First-principles data

The (111) surface of NiMnSc2O6 in P21/c was studied in r2SCAN+U, where its surface energy σ equals 1.47 J m⁻². Within r²SCAN, the (110) surface of MnFe4PtNi4 in P4mm (3.6 Å film) is found to have a surface energy σ of 2.20 J m⁻². Within r2SCAN+rVV10, Nb7LaS16(100) surface in Pmma is found to have a surface energy σ of 0.18 J m⁻². Within SevenNet-l3i5 (machine-learned potential), the (100) surface of Ag5Cu3 in C2/m (13.5 Å film) is found to have a surface energy σ of 0.96 J m⁻². Within r²SCAN, AlCoFe4(101) surface in P4/mmm is found to have a surface energy σ of 2.32 J m⁻². The (010) surface of Hf2N in Pnnm (ending in Hf over N) was studied in r²SCAN, where its surface energy σ equals 2.69 J m⁻². Al4W(021) surface in Cm was studied in r²SCAN, where its surface energy σ equals 1.55 J m⁻². The (010) face of lead hexathiohypodiphosphate (Pb2P2S6) in P21/c was studied in r²SCAN, where its surface energy σ equals 0.19 J m⁻². AlCd2AgSe4(101) surface in I-42m was studied in r²SCAN, where its surface energy σ equals 0.40 J m⁻². ZnSmPO(0001) surface in R-3m was studied in r²SCAN, where its surface energy σ equals 0.52 J m⁻². The (10-1) face of tellurium dioxide (TeO2) in P-1 (O-terminated, with Te beneath) was studied in r2SCAN+rVV10, where its surface energy σ equals 0.28 J m⁻². Within GGA-PBEsol, WNb(010) surface in Cmmm (9.1-Å-thick slab) is found to have a surface energy σ of 2.92 J m⁻². The (0001) surface of α-Ga2O3 in R-3c was studied in r²SCAN, where its surface energy σ equals 1.23 J m⁻². Within r2SCAN+rVV10, the (100) surface of KBa3Hf2Nb2O12 in P4/mmm is found to have a surface energy σ of 1.32 J m⁻². chalcopyrite zinc germanium nitride(110) surface (N-terminated, with ZnGe beneath) was studied in r²SCAN, where its surface energy σ equals 1.94 J m⁻². Within r²SCAN, MnFe2Si(100) surface in Fm-3m is found to have a surface energy σ of 2.23 J m⁻².